| crystal | symmetry | case | functional | remark | result |
|---|---|---|---|---|---|
| Al2CO | R-3m | - | HSE | - | computed VBM–CBM gap 1.76 eV |
| Ni8Zn | I4/mmm, No. 139 | - | r²SCAN+rVV10 | - | maximum local moment m_max 0.68 μ_B; magnetization 0.57 T; magnitude of the spin polarization at the Fermi level 71 %; ferromagnetic stabilization energy relative to the lowest competing magnetic order 46 meV per magnetic atom |
| SrSn3Ti4O12 | Amm2 | at 12 GPa | r²SCAN | doubtful | average electron effective mass 0.93 m_0 |
| Sr4SeS3 | C2/m | - | r²SCAN+rVV10 | - | splitting of the top two valence bands 0.00 eV |
| Co2PdNi5 | Pbam, No. 55 | neutral Pd-site vacancy, supercell size: 32 atoms | BEEF-vdW | - | D(E) averaged from about 0.4 eV below to about 0.4 eV above E_F 1.389 states/eV per atom; spin polarisation near the Fermi level -76.25 %; net spin magnetisation per cell 28.09 μ_B; largest local magnetic moment (spin contribution) 1.795 μ_B |
| Si→C substitution at the NiSi2(001)/Si(001) junction interface | - | at a coverage of 1.69 × 10¹⁴ atoms cm⁻² | HSE | another sort of site lies lower; an idealized interface; the same calculation in r2SCAN failed its lab check | impurity energy at the interface relative to the Si interior -0.02 eV; energy to transfer the dopant from the NiSi2 interior to the interface -2.54 eV; site energy inside NiSi2 with respect to that inside Si 2.52 eV; electron Schottky barrier height shift, doped minus undoped 0.15 eV |
| ScIn2Te2S2 | Cm | - | PET-OMAD-S (machine-learned potential) | - | cell volume per atom 26.0 Å³/atom |
| SbOBr | C2/m | - | r²SCAN + SOC | - | r2SCAN band gap with spin-orbit coupling 2.00 eV |
| NiMoO3 | R-3, No. 148 | -1% biaxial strain parallel to (0001) | HSE | doubtful: the run may have ended in a false, metastable or unconverged electronic or spin state | computed VBM–CBM gap 0.00 eV |
| CaFeAuP | P4/nmm, No. 129 | - | r²SCAN | - | cell volume per atom 18.7 Å³/atom |
| Cu2FeInS4 | I-42m | at 300 K | r²SCAN | - | median phonon MFP for thermal transport 200 nm; v_median of heat-carrying phonons 2.3 km/s; median relaxation time τ of the heat carriers 81 ps |
| Cs2In2Br5 | Ima2, No. 46 | - | r²SCAN+rVV10 | - | number of electrons in occupied 5p states per Cs atom 6.0; Cs 5p-band center vs. E_F (occupied states) -9.42 eV; number of electrons in occupied 5s states per In atom 1.6; In 5s-band center vs. E_F (occupied states) -4.37 eV; number of electrons in occupied 5p states per In atom 1.2; number of electrons in occupied 4p states per Br atom 5.5 |
| orthorhombic gallium(III) selenide | - | - | HSE06 + SOC | - | 900 K intrinsic carrier concentration 1.7e+15 cm^-3 |
| RuPb2 | I4/mcm, No. 140 | - | SevenNet-l3i5 (machine-learned potential) | - | c44 13.65 GPa; ω_max(Γ) of the simulation cell 161.9 1/cm; Hill-averaged Poisson ratio 0.407; polycrystalline longitudinal sound velocity 2.896 km/s; S-wave velocity of the polycrystalline material 1.144 km/s; Debye temperature from elastic wave velocities 136.5 K |
| Fr3Rb2AtO6 | C2/m, No. 12 | - | r²SCAN | - | V_zz(Rb) 11.0 ×10²¹ V/m²; rubidium electric field gradient (EFG) asymmetry parameter 0.18; absolute value of the nuclear quadrupole coupling constant of rubidium 35.6 MHz; highest ν_NQR(Rb) 17.9 MHz; V_zz(At) 2.72 ×10²¹ V/m²; astatine electric field gradient (EFG) asymmetry parameter 0.15 |
| YCrMnSi2 | I-4m2, No. 119 | - | r²SCAN | - | unscreened Drude ħω_p 2.26 eV; smallest principal Drude plasma energy ħω_p 2.20 eV; energy of the lowest plasmon mode 16.70 eV; absorptance averaged over the solar spectrum in the opaque limit 52 %; fraction of daylight transmitted by a 10-nm-thick film 23 %; width of the hyperbolic region 0.00 eV |
| WZrS2Se2 | P3m1 | +1.6% biaxial strain in the (0001) plane | rVV10 | - | lowest optical phonon frequency at Γ (imaginary shown as negative) 19.72 1/cm |
| orthorhombic nickel germanide | - | evaluated at temperature T = 600 K | r²SCAN | - | 50% quantile of the κ_L-weighted phonon frequency distribution 77 1/cm; 90% quantile of the κ_L-weighted phonon frequency distribution 175 1/cm |
| Y5Al3 | I4/mcm | - | r²SCAN | - | Im ε_inter at ħω = 0.5 eV 50; Im ε_inter at ħω = 0.75 eV 44; Im ε_inter at ħω = 1 eV 39; Im ε_inter at ħω = 1.25 eV 31; Im ε_inter at ħω = 1.5 eV 22; Im ε_inter at ħω = 2 eV 16 |
| Eu2Au6Al3 | R-3c, No. 167 | - | r²SCAN | - | Eu 5d partial density of states at the Fermi level per eV per Eu atom 0.52; Eu 4f partial density of states at the Fermi level per eV per Eu atom 1.03; Au 5d partial density of states at the Fermi level per eV per Au atom 0.076; Al 3p partial density of states at the Fermi level per eV per Al atom 0.51 |
| (101) SrAgSeF surface | P4/nmm, No. 129 | Se-terminated, with AgF beneath, from the bulk band edges | HSE | - | E_vac − E_CBM 3.74 eV |
| (10-11) ordered W0.5Mo0.5C surface | P-6m2, No. 187 | - | r²SCAN | - | surface energy per unit area 3.61 J/m^2 |
| Fe3PtB2 | Fmm2, No. 42 | - | r²SCAN | - | cell volume per atom 10.0 Å³/atom |
| KNa2SnF8 | P2/m, No. 10 | - | r²SCAN | - | cell volume per atom 15.6 Å³/atom |
| amorphous AlN | - | Fe on Al's site | HSE | this method missed its lab check in oxides; a learned potential made the glass; only 2 of 6 sites gave a value | standard deviation of the site distribution of vertical levels for the -1 to -2 transition, referenced to the valence band top 0.12 eV |
| PdB2O4 | I-42d, No. 122 | holes | r²SCAN + SOC | The undoped crystal's own electrons and holes change the coefficient by 10 μV/K or more up to 10¹⁹ per cm³ at 900 K, and the second set's often at heavier doping and lower temperature too. Those values hang on the gap, and on giving electrons and holes the same relaxation time. r2SCAN usually makes a gap too narrow. HSE06 gives these bands a gap of 2.92 eV; The holes are so heavy that they may hop rather than move in bands, which the calculation assumes | Seebeck coefficient S at T = 900 K and doping concentration 1e+18 cm⁻³ 114 μV K⁻¹; Seebeck coefficient S at T = 900 K and doping concentration 1e+19 cm⁻³ 574 μV K⁻¹; Seebeck coefficient S at T = 900 K and doping concentration 1e+20 cm⁻³ 390 μV K⁻¹; Seebeck coefficient S at T = 900 K and doping concentration 1e+21 cm⁻³ 192 μV K⁻¹ |
| glassy Al2O3–SrO (42.9 mol% Al2O3, 57.1 mol% SrO) | - | - | r²SCAN+rVV10 | a learned potential made the glass; this method failed its lab check; its conductivities tend to be low | AF thermal conductivity at 300 K 0.804 W/m-K; heat diffusivity at 300 K 0.387 mm²/s |
| cubic perovskite CsCdF3 | Pm-3m | (100) surface, ending in CsF over CdF2, from the bulk band edges | HSE | - | E_vac − E_CBM 1.48 eV |
| SrIrGaSn | R3m | - | r²SCAN | - | computed VBM–CBM gap 0.00 eV |
| Na2CaThSe4 | P2/m, No. 10 | - | r²SCAN + SOC | - | energy separation of the spin-split valence bands 0.00 meV; valence-band spin-splitting coefficient α 0.00 eV Å; spin-splitting energy ΔE (CB) 0.00 meV; conduction-band spin-splitting coefficient α 0.00 eV Å |
| MgCd2S3 | Imm2 | interstitial H, in the growth that favours it most | r²SCAN with HSE06 band edges | - | defect formation energy at mid-gap 1.39 eV |
| Mn2Co3Au3 | Pmmm | - | GGA-PBEsol | - | compression modulus 176 GPa |